With DFT-r2SCAN, we obtain for langasite-type NbGa₃Ba₃Si₂O₁₄ (600 K) a frequency ω at which the normalized cumulative κL of 100 nm grains reaches 50% of 50 cm^-1 and a frequency ω at which the normalized cumulative κL of 100 nm grains reaches 90% of 227 cm^-1.